Formula, Symmetry, Functional, Result
Rh₂LaSrO₆, #44, r2SCAN meta-GGA, cell volume V (20 atoms) 245.6 Å³
InZrSc, #194, DFT (PBEsol), cell volume V (6 atoms) 130.5 Å³; volume per atom 21.76 Å³
Rb₂TeCl₄, #139, r²SCAN+rVV10, cell volume V (14 atoms) 460.6 Å³
La3Ti2AlO9, P-3m1, DFT (PBE), cell volume V 179.4 Å³; number of atoms in the cell 15
15R-SiC, R3m, r2SCAN meta-GGA, "cell volume V (hexagonal axes, Z = 15) 310.0 Å³; volume per atom 10.33 Å³"
Sn₄Ge₅C, #160, PET-MAD-S 1.6 (machine-learned potential), cell volume V (hexagonal axes) 769.9 Å³; number of formula units Z 3
AlNiO₃, #148, DFT (PBEsol), "cell volume V (hexagonal axes, 30 atoms) 263.0 Å³; volume per atom 8.767 Å³"
MgAg₂SiS₃Se, #8, DFT (PBEsol), cell volume V (16 atoms) 350.1 Å³
BiPbPtO₆, #149, r2SCAN meta-GGA, cell volume V (Z = 1) 125.5 Å³
GaAlNP, #156, DFT (PBEsol), cell volume V 61.71 Å³; number of atoms in the cell 4
GaIn₂P₃, #156, PET-OMat-S (machine-learned potential), cell volume V 147.5 Å³; number of formula units Z 1
rock-salt NbC, -, r2SCAN meta-GGA, cell volume V 91.57 Å³; number of atoms in the cell 8